1. NaLiMgS2 [No. 119]: PET-OMAD-S (machine-learned potential) conventional cell volume 201.1 Å³, number of atoms in the cell 10
2. D024 ZrPd3 [No. 194]: HSE06+D3 conventional cell volume 242.6 Å³, number of formula units Z 4
3. Li2HCl [No. 166]: DFT-r2SCAN conventional cell volume (hexagonal axes, 12 atoms) 157.9 Å³
4. GeSi9 [No. 44]: DFT (LDA) conventional cell volume 397.8 Å³, number of formula units Z 2, volume per atom 19.89 Å³
5. Hf2Co2Au [P4/mbm]: DFT-r2SCAN conventional cell volume (10 atoms) 156.1 Å³, volume per atom 15.61 Å³
6. ScAg5 [P4/mmm]: DFT-PBEsol conventional cell volume (Z = 1) 105.0 Å³
7. Sb2AsPO10 [No. 5]: DFT-PBE conventional cell volume (Z = 2) 377.5 Å³, volume per atom 13.48 Å³
8. Sr3V2O5Br2 [I4/mmm]: MACE-MPA-0 (machine-learned potential) (remark: doubtful: it relaxed to a cell whose proportions differ from the given one's by over 8%) conventional cell volume (24 atoms) 466.4 Å³